Calculated properties

Ba4In2O7 (Cmcm)
functional: r2SCAN+rVV10
in-plane effective electron mass m*<sub>e</sub>,∥: 0.41 m_e
n-type DOS effective mass: 0.45 m_e
effective density of states at the conduction band edge at 300 K: 7.6e+18 per cm³
splitting between the lowest and second-lowest conduction bands: 0.69 eV
m<sub>h</sub>*: 2.9 m_e
m<sub>h</sub>* (∥ layers): 1.9 m_e